Mg3 N4 Si1 Sr1 (space group I41/a), missing Si atom by DFT-HSE06 => E(−2/−3) - E_VBM 2.06 eV, E_CBM - E(−2/−3) 1.70 eV, E(−3/−4) - E_VBM 2.39 eV, E_CBM - E(−3/−4) 1.37 eV
Ba3 O9 W2 (space group R-3c), substitutional C impurity at the O site, Wyck. 36f, x/a = -0.0, y/b = 0.16, z/c = 0.09 by r2SCAN with HSE06 band edges (remark: further charges may be stable) => E(+2/−1) - E_VBM 3.02 eV, E_CBM - E(+2/−1) 1.99 eV, E(−1/−2) - E_VBM 3.03 eV, E_CBM - E(−1/−2) 1.98 eV
alpha-neodymium metaborate, substitutional C impurity at the O site, Wyck. 8f, x/a = 0.1, y/b = 0.31, z/c = 0.99 by r2SCAN with HSE06 band edges (remark: further charges may be stable; 4f levels left out) => E(0/−1) - E_VBM 3.13 eV, E_CBM - E(0/−1) 4.25 eV, E(−1/−2) - E_VBM 4.09 eV, E_CBM - E(−1/−2) 3.29 eV
BaZr(BO3)2 (space group R-3), Zr vacancy by r2SCAN with HSE06 band edges => E(0/−2) - E_VBM 1.98 eV, E_CBM - E(0/−2) 4.07 eV, E(−3/−4) - E_VBM 2.67 eV, E_CBM - E(−3/−4) 3.38 eV
Li8PbO6 (octalithium plumbate) (space group R-3), substitutional F impurity at the O site by DFT-HSE06 => E(+1/0) - E_VBM 3.25 eV, E_CBM - E(+1/0) 0.83 eV, E(0/−1) - E_VBM 3.30 eV, E_CBM - E(0/−1) 0.79 eV
amorphous La–Hf–O (18.2 at.% La, 18.2 at.% Hf and 63.6 at.% O), substitutional S impurity at the O site, site-to-site average by DFT-r2SCAN (remark: the same calculation in HSE06 failed its lab check; a learned potential made the glass) => E(+2/+1) - E_VBM 1.85 eV, E(+1/0) - E_VBM 0.69 eV, E(0/−1) - E_VBM 3.91 eV, E(+2/0) - E_VBM 1.27 eV
Al2 Ba1 Te4 (space group P4/nbm), substitutional Er impurity at the Ba site by r2SCAN+rVV10 with HSE06 band edges (remark: 4f levels left out) => E(+1/0) - E_VBM 2.20 eV, E_CBM - E(+1/0) 0.05 eV
Ca4 O5 Sr1 (space group C2/m), substitutional N impurity at the O site, 2c lattice site at (0, 0, 0.5) in reduced coordinates by r2SCAN with HSE06 band edges => E(+1/0) - E_VBM 1.12 eV, E_CBM - E(+1/0) 4.04 eV
SiSe2 (silicon diselenide) (space group P21/c), substitutional N impurity at the Se site, Wyckoff position 4e at (0.49, 0.19, 0.73) by DFT-HSE06 (remark: further charges may be stable) => E(0/−1) - E_VBM 0.67 eV, E_CBM - E(0/−1) 2.58 eV
H6 Na2 Pt1 (space group Fm-3m), interstitial Li by DFT-HSE06 => E(+1/0) - E_VBM 4.48 eV, E_CBM - E(+1/0) 0.13 eV
MoO3 (molybdenum trioxide) (space group Pna21), Mo self-interstitial by DD-RSH-CAM => E(+6/+5) - E_VBM 2.73 eV, E_CBM - E(+6/+5) 1.17 eV
Cu2 Ge1 S4 Sr1 (space group P3221), substitutional Mg impurity at the Cu site by r2SCAN with HSE06 band edges (remark: further charges may be stable) => E(+1/−1) - E_VBM 1.87 eV, E_CBM - E(+1/−1) 0.51 eV
wurtzite beryllium selenide (space group P63mc), missing Se atom by DFT-HSE06 (remark: further charges may be stable) => E(+2/0) - E_VBM 1.73 eV, E_CBM - E(+2/0) 2.39 eV, E(0/−2) - E_VBM 3.31 eV, E_CBM - E(0/−2) 0.81 eV
Ba3Hf2O7 (space group I4/mmm), Nb on Hf's site by DD-RSH-CAM => E(+1/0) - E_VBM 4.33 eV, E_CBM - E(+1/0) 2.07 eV, E(0/−1) - E_VBM 5.23 eV, E_CBM - E(0/−1) 1.18 eV, E(−1/−2) - E_VBM 5.79 eV, E_CBM - E(−1/−2) 0.62 eV
Bi1 In3 S4 (space group Cc), substitutional Ni impurity at the Bi site by DFT-HSE06 => E(+2/+1) - E_VBM 0.59 eV, E_CBM - E(+2/+1) 0.61 eV, E(+1/0) - E_VBM 1.19 eV, E_CBM - E(+1/0) 0.01 eV
orthorhombic lanthanum disulfide, substitutional O impurity at the S site, 8d: 0.13, 0.57, 0.24 by r2SCAN with HSE06 band edges => E(+1/0) - E_VBM 0.10 eV, E_CBM - E(+1/0) 1.21 eV
Ta3N5 (space group Cmcm), Hf on Ta's site, site 4c at 0 0.2 0.25 by r2SCAN with HSE06 band edges => E(+3/−1) - E_VBM 0.65 eV, E_CBM - E(+3/−1) 1.58 eV
Ag1 Ba1 F1 Se1 (space group P4/nmm), substitutional N impurity at the Se site by r2SCAN with HSE06 band edges => E(+1/0) - E_VBM 0.28 eV, E_CBM - E(+1/0) 1.98 eV, E(0/−1) - E_VBM 1.25 eV, E_CBM - E(0/−1) 1.02 eV
orthorhombic arsenic pentoxide, missing O atom, position 4a, x/a = 0.1, y/b = 0.32, z/c = 0.54 by DD-RSH-CAM => E(+2/+1) - E_VBM 4.12 eV, E_CBM - E(+2/+1) 1.79 eV, E(+1/0) - E_VBM 4.48 eV, E_CBM - E(+1/0) 1.43 eV, E(0/−1) - E_VBM 4.79 eV, E_CBM - E(0/−1) 1.12 eV
As1 Ga4 P3 (space group P-43m), As-on-Ga antisite by DFT-HSE06 => E(+2/+1) - E_VBM 0.74 eV, E_CBM - E(+2/+1) 1.20 eV, E(+1/0) - E_VBM 1.11 eV, E_CBM - E(+1/0) 0.84 eV
3R-WSe2 (space group R3m), Ta on W's site by DD-RSH-CAM => E(0/−1) - E_VBM 0.09 eV, E_CBM - E(0/−1) 1.45 eV
Al2SbAs (space group I-42d), Sb on Al's site by r2SCAN+rVV10 with HSE06 band edges => E(+2/+1) - E_VBM 0.55 eV, E_CBM - E(+2/+1) 1.28 eV, E(+1/0) - E_VBM 0.97 eV, E_CBM - E(+1/0) 0.86 eV, E(0/−1) - E_VBM 1.80 eV, E_CBM - E(0/−1) 0.03 eV
KZn2(BO3)Cl2 (space group R32), F on O's site by DFT-HSE06 => E(+1/−1) - E_VBM 4.10 eV, E_CBM - E(+1/−1) 1.49 eV
alpha-quartz silica, C-Mg pair (C_O–Mg_Si) by PBE0 (remark: C_O–Mg_Si(+1) may not be converged) => E(+1/0) - E_VBM 4.83 eV
β-gallium oxide (space group C2/m), Al-Zn pair (Al_Ga–Zn_Ga) by PBE0 => E(+1/0) - E_VBM 1.07 eV, E(0/−1) - E_VBM 1.34 eV
Cd1 Ga4 Sb4 Se1 (space group R3m), Sb-on-Se antisite by DD-RSH-CAM => E(0/−1) - E_VBM 0.03 eV, E_CBM - E(0/−1) 0.88 eV
ZnO (zinc oxide), Li-N pair (Li_Zn–N_O) by DFT-r2SCAN (remark: the host may rearrange around Li_Zn–N_O(+2)) => E(+2/−1) - E_VBM 0.14 eV
MgZnSe2 (space group I-42d), interstitial H by DD-RSH-CAM => E(+1/−1) - E_VBM 2.33 eV, E_CBM - E(+1/−1) 1.51 eV
monoclinic hafnium oxide (space group P21/c), In-Ti pair (In_Hf–Ti_Hf) by DFT-HSE06 (remark: the host may rearrange around In_Hf–Ti_Hf(+1)) => E(+1/0) - E_VBM 0.41 eV, E_CBM - E(+1/0) 5.28 eV
CoP2 (cobalt diphosphide) (space group P21/c), missing P atom, Wyckoff position 4e at (0.34, 0.63, 0.13) by r2SCAN with HSE06 band edges => E(+1/0) - E_VBM 0.50 eV, E_CBM - E(+1/0) 0.27 eV, E(0/−1) - E_VBM 0.55 eV, E_CBM - E(0/−1) 0.21 eV
β-tellurium trioxide, substitutional Nb impurity at the Te site by r2SCAN with HSE06 band edges => E(+3/+2) - E_VBM 0.81 eV, E_CBM - E(+3/+2) 2.12 eV, E(0/−1) - E_VBM 1.18 eV, E_CBM - E(0/−1) 1.75 eV
β-silicon nitride (space group P63/m), Ge-P pair (Ge_Si–P_Si) by DFT-HSE06 (remark: Ge_Si–P_Si(-3) has rearranged away from the named sites; some electrons of Ge_Si–P_Si(-3) may be the host's own) => E(−1/−3) - E_VBM 5.03 eV, E_CBM - E(−1/−3) 0.75 eV